First-principles data

- PbCdPt [F4̄3m, no. 216]: r²SCAN cell volume (12 atoms) 281.8 Å³, volume per atom 23.48 Å³